ZrRu₃C in Pm-3m; r2SCAN; Zr root mean square displacement (1D RMSD) at 0 K 0.034 angstrom; Ru root mean square displacement (1D RMSD) at 0 K 0.032 angstrom; C root mean square displacement (1D RMSD) at 0 K 0.051 angstrom
nickel dioxide in P6₃mc; r²SCAN+U+rVV10 and r²SCAN+U; highest thickness-shear piezoelectric coupling K² 0.5 %; largest thin-film piezoelectric coefficient e_31,f 0.11 C/m2; maximum thin-film energy harvesting figure of merit 0.15 GPa
Ti₄SiGe₃ in Cm, in the Sn₄SiGe₃ lattice; r2SCAN; mean distance to the closest neighbouring atom 2.568 angstrom; average Ti-site bond length (4 nearest neighbors) 2.659 angstrom
BaPd₂Pt₆HgSi₈ in P1; PBEsol; bulk elastic modulus 136 GPa
Pd₈SnGe in C2/m; r2SCAN; unit-cell edge length a 8.219 angstrom; lattice parameter b 7.962 angstrom; c 5.480 angstrom; mass density 10.40 g/cc; mean distance to the closest neighbouring atom 2.513 angstrom; conventional-cell β 111.8 degrees
Ni₂B/GaN(0001) Schottky contact; r²SCAN with HSE06 band edges (remark: this method failed its lab check); n-type SBH 1.29 eV; p-type SBH 1.86 eV
LaNiCuSn₂ in P4/nmm; r2SCAN; width of the hyperbolic region 0.00 eV; mean interband ε″ (800–2500 nm) 29
Pt₂SnTe₃ in P-3m1; r²SCAN+rVV10; interband contribution to ε_2 at 0.5 eV 67; interband contribution to ε_2 at 0.75 eV 56; interband contribution to ε_2 at 1 eV 45; interband contribution to ε_2 at 1.25 eV 29; interband contribution to ε_2 at 1.5 eV 25; interband contribution to ε_2 at 2 eV 22
YCoAl₅ in P4/mmm; r2SCAN; Y 4d projected DOS at the Fermi level (states/eV per Y atom) 0.38; Co 3d projected DOS at the Fermi level (states/eV per Co atom) 0.47; Al 3p projected DOS at the Fermi level (states/eV per Al atom) 0.16
NbCrGaC in P-3m1; r²SCAN + spin-orbit coupling; Cr orbital magnetic moment (spin quantization axis along a) -0.018 μ_B
bismuth titanate in Aea2; r2SCAN; hull distance 0.0 meV/atom; cohesive energy (E_coh) 5.30 eV atom⁻¹; mass density 7.93 g/cc; DFT+SOC formation energy -2.187 eV atom⁻¹; vs observed: density = 7.85 g/cm³ (orthorhombic)
Ga7Ti8RuF48 in P-1; r²SCAN+U; bulk elastic modulus 29 GPa
Sr₆Y₂Al₄O₁₅ in C2; GW (G0W0 from r²SCAN); computed min. direct gap 6.79 eV; quasiparticle weight at the valence band maximum 0.78; CBM quasiparticle weight Z 0.85; computed band-gap energy (incl. SOC) 6.64 eV; computed E_g^dir (with SOC) 6.79 eV
Pna2₁ ZnCl₂(010) covered by Cmcm YSi(010); r²SCAN+rVV10; closest atomic contact across the interface 2.37 angstrom; interfacial dipole energy -2.25 eV
Hf₂ON₂ in P1; r2SCAN; hull distance 2 meV/atom; cohesive energy (E_coh) 7.49 eV atom⁻¹; mass density 10.49 g/cc; DFT+SOC formation energy -2.462 eV atom⁻¹
BaBe₂N₂ in I4/mcm; r2SCAN; B/G ratio 1.65; longitudinal sound velocity 6.47 km/s; transverse speed of sound 3.75 km/s; average speed of sound 4.16 km/s; Debye temperature 521 K; κ_ph,min 1.4 W m-1 K-1
Ru₃Ga₂B₂ in Cmmm, [001] axis strained uniaxially by +2.4%; r²SCAN+SOC; electronic density of states near the Fermi level (within about 0.2 eV) 0.501 states/eV per atom
Ca₂PdAl₃ in R-3m; r2SCAN; width of the hyperbolic region 0.00 eV; mean interband ε″ (800–2500 nm) 35
AgGaGe₅ in P4/mmm; HISS+SOC; computed VBM–CBM gap 0.00 eV
Pb₂I₃Cl in P-3m1; r²SCAN+rVV10; hull distance 42 meV/atom; cohesive energy (E_coh) 2.86 eV atom⁻¹; mass density 5.67 g/cc; DFT+SOC formation energy -0.786 eV atom⁻¹
Mg₃HgSe₄ in P-43m, conduction-band electrons; r²SCAN + spin-orbit coupling; S (600 K, doping 1e+18 cm⁻³) -363 μV K⁻¹; S (600 K, doping 1e+19 cm⁻³) -179 μV K⁻¹; S (600 K, doping 1e+20 cm⁻³) -65 μV K⁻¹
BaAl₄O₇ in Pnma, conduction-band electrons; r²SCAN + spin-orbit coupling; S (300 K, doping 1e+18 cm⁻³) -383 μV K⁻¹; S (300 K, doping 1e+19 cm⁻³) -194 μV K⁻¹; S (300 K, doping 1e+20 cm⁻³) -60 μV K⁻¹
Na₄Si₃Ge in Pmm2; r2SCAN; unit-cell edge length a 3.822 angstrom; lattice parameter b 4.685 angstrom; c 10.67 angstrom; mass density 2.163 g/cc; mean distance to the closest neighbouring atom 2.712 angstrom; shortest bond length from Na to its first coordination sphere 3.072 angstrom
V₃Ni in Pm-3n; r2SCAN; V–V nearest-neighbor distance 2.32 angstrom; V–Ni nearest-neighbor distance 2.59 angstrom